Computed values

r2SCAN gives the Sn3Mg2O8(10-12) surface [P6_3mc, hexagonal] (remark: may be polar) a surface energy per unit area of 1.35 J/m^2.